First-principles data

Q: What does r²SCAN give for ThSnS in P4/nmm?
A: The states at Fermi level with spin-orbit coupling is 0.34 per eV per atom.

Q: What does r²SCAN give for WNiRh2 in Pmmn?
A: The states at Fermi level with spin-orbit coupling is 0.68 per eV per atom and the cohesive energy with spin-orbit coupling is 5.89 eV/atom.

Q: What does r2SCAN+rVV10 give for La4IrTeSe2 in P2/m?
A: The states at Fermi level with spin-orbit coupling is 0.59 per eV per atom.

Q: What does r2SCAN+rVV10 give for orthorhombic La4CBiSb in Cmcm?
A: The states at Fermi level with spin-orbit coupling is 0.55 per eV per atom.

Q: What does r²SCAN give for Ti2W in P21/m?
A: The states at Fermi level with spin-orbit coupling is 1.21 per eV per atom and the cohesive energy with spin-orbit coupling is 5.58 eV/atom.

Q: What does r2SCAN+rVV10 give for orthorhombic Hg2CdSe2S in Cmc2_1?
A: The states at Fermi level with spin-orbit coupling is 0.01 per eV per atom.

Q: What does r2SCAN+rVV10 give for monoclinic BiSb2 in C2/m?
A: The states at Fermi level with spin-orbit coupling is 0.05 per eV per atom.

Q: What does r²SCAN give for tetragonal La4AgAu in P4/mcc?
A: The states at Fermi level with spin-orbit coupling is 0.79 per eV per atom.

Q: What does r2SCAN+rVV10 give for monoclinic CsNp2Se6 in C2/m?
A: The states at Fermi level with spin-orbit coupling is 0.40 per eV per atom.

Q: What does r²SCAN give for orthorhombic Li4Ce3Sn4 in Immm?
A: The states at Fermi level with spin-orbit coupling is 0.33 per eV per atom.

Task: estimate the r2SCAN+rVV10 result for orthorhombic Sr2SnSbSe5 in Cmc2_1.
Answer: states at Fermi level with spin-orbit coupling 0.18 per eV per atom

Q: What does r2SCAN+rVV10 give for Sr6AuN in C2/m?
A: The states at Fermi level with spin-orbit coupling is 0.64 per eV per atom.